First-principles data

## RuTh (Cmcm)
PBEsol + SOC results
rms Fermi velocity: 0.42 ×10⁶ m/s
logarithmic average phonon frequency ω_log: 11 meV
ħω̄_2: 13 meV
EPC constant λ × second moment of the phonon energy ⟨ω²⟩: 61 meV²
phonon energy at which the cumulative electron-phonon coupling λ(ω) reaches half its total: 12 meV
maximum phonon energy: 22 meV

## Rb (Im-3m)
r²SCAN results
rms Fermi velocity: 0.79 ×10⁶ m/s
logarithmic average phonon frequency ω_log: 3.7 meV
ħω̄_2: 4.4 meV
EPC constant λ × second moment of the phonon energy ⟨ω²⟩: 1.9 meV²
phonon energy at which the cumulative electron-phonon coupling λ(ω) reaches half its total: 4.5 meV
maximum phonon energy: 6 meV

## Ge6Ho4Rh7 (Im-3m)
r²SCAN results
rms Fermi velocity: 0.31 ×10⁶ m/s
logarithmic average phonon frequency ω_log: 16 meV
ħω̄_2: 18 meV
EPC constant λ × second moment of the phonon energy ⟨ω²⟩: 120 meV²
phonon energy at which the cumulative electron-phonon coupling λ(ω) reaches half its total: 17 meV
maximum phonon energy: 32 meV

## InMg2 (P-62m)
r²SCAN results
rms Fermi velocity: 0.99 ×10⁶ m/s
total DOS at the Fermi level (both spins): 0.33 per eV per atom
electron-phonon coupling strength: 0.41
electron-phonon coupling parameter for transport: 0.42
phonon energy at 50% of the integrated transport EPC strength λtr: 8.6 meV
phonon energy at 50% accumulation of the 77 K electrical resistivity: 7.5 meV